Computed values

When GaLiO4Zn2 (I-42m, tetragonal) is calculated with RPA@r²SCAN, the E_form is -1.99 eV per atom.

When MgMn5O7F (R3m) is calculated with r²SCAN+U, the E_form is -2.26 eV per atom.

We ran r²SCAN on CsPZn (P4/nmm, tetragonal) and found that its E_form is -0.50 eV per atom.

In the lab, MgO (Fm-3m) shows a formation enthalpy of -603 kJ/mol (from combustion enthalpy of the element). When zincblende magnesium oxide is calculated with r²SCAN, the E_form is -2.82 eV per atom.

When AlCuZr4 (P4/mcc, tetragonal) is calculated with r²SCAN, the E_form is -0.21 eV per atom.

When AlSbTeZn (R3m, rhombohedral) is calculated with r²SCAN+rVV10, the E_form is -0.38 eV per atom.

When Au2F12Zn3 (P-1, triclinic) (spin polarization neglected) is calculated with r²SCAN, the E_form is -1.85 eV per atom.

We ran HSE06 on HgPb2SnTe4 (R3m, rhombohedral) (remark: doubtful: it includes the strain energy of another functional's geometry) and found that its E_form is -0.29 eV per atom.

When AlB2Fe2 (P4/mbm, tetragonal) is calculated with r²SCAN, the E_form is -0.30 eV per atom.

We ran r²SCAN+rVV10 on ordered MnSe1.5S0.5 (Pm, monoclinic) and found that its E_form is -0.71 eV per atom.

When NaIn(TeO3)2 (Pbca) is calculated with r²SCAN, the E_form is -1.46 eV per atom.

We ran HSE06 on IrNi5Zn4 (P4/mmm, tetragonal) (remark: doubtful: it includes the strain energy of another functional's geometry) and found that its E_form is -0.14 eV per atom.

When As4HfY3 (Cmmm, orthorhombic) is calculated with r²SCAN, the E_form is -1.64 eV per atom.

When CaLa2Se4 (I-42d, tetragonal) is calculated with HSEsol, the E_form is -2.30 eV per atom.

We ran r²SCAN on Ge4Pd5Sr2 (Cmce, orthorhombic) and found that its E_form is -0.71 eV per atom.

We ran r²SCAN on ordered Ag2Al0.5Ga0.5 (Pmc2_1, orthorhombic) and found that its E_form is -0.01 eV per atom.

When Ba(OH)Br·2H2O (P4/nmm, tetragonal) is calculated with r²SCAN+rVV10, the E_form is -1.56 eV per atom.

As measured, NiSn (phase not stated) has a formation enthalpy of -0.325 eV/atom (298 K). We ran RPA@r²SCAN on NiSn (Cmcm, orthorhombic) (remark: doubtful: it includes the strain energy of another functional's geometry) and found that its E_form is -0.20 eV per atom.

When GePbPd5 (P4/mmm, tetragonal) is calculated with MACE-MPA-0 (machine-learned potential), the E_form is -0.38 eV per atom.

We ran r²SCAN+rVV10 on FeTaSe3 (Cmc21) and found that its E_form is -0.68 eV per atom.

When Cs5P5Se12 (P-4, tetragonal) is calculated with LAK, the E_form is -0.71 eV per atom.

We ran HSE06 on In2Mg6Ru (P-62m, hexagonal) (remark: doubtful: it includes the strain energy of another functional's geometry) and found that its E_form is -0.10 eV per atom.

When tetragonal AuCsI3 perovskite is calculated with LDA, the E_form is -0.71 eV per atom.

We ran r²SCAN on Lu2N3OTa (Immm, orthorhombic) and found that its E_form is -1.86 eV per atom.

When BiRh2 (Pnma, orthorhombic) is calculated with r²SCAN+rVV10, the E_form is 0.02 eV per atom.

When Ba2NiO5Pd (C2/m, monoclinic) is calculated with r²SCAN+U, the E_form is -1.85 eV per atom.

When CsKCa2P2 (P4mm) is calculated with RPA@r²SCAN, the E_form is -0.92 eV per atom.

We ran r²SCAN+rVV10 on HfInBi2 (R-3m) and found that its E_form is -0.04 eV per atom.

When CaNiO7P2 (P-1, triclinic) is calculated with r²SCAN+U, the E_form is -2.60 eV per atom.

We ran r²SCAN+rVV10 on ilmenite-type sodium bismuthate and found that its E_form is -1.32 eV per atom.

When Pt2CoAl (P4/mmm) is calculated with r²SCAN, the E_form is -0.62 eV per atom.

We ran r²SCAN on GaInPt4Y2 (P-3m1, trigonal) and found that its E_form is -1.10 eV per atom.